First-principles data

[hybrid DFT (HSE06)] intermetallic TiAgZnIn (space group Cmm2): volume of the unit cell = 140.4 Å³, number of atoms in the cell = 8
[r²SCAN+rVV10] lanthanum palladium telluride (La2PdTe) (space group Cmcm): cell volume = 474.7 Å³, number of atoms in the cell = 16, volume per atom = 29.67 Å³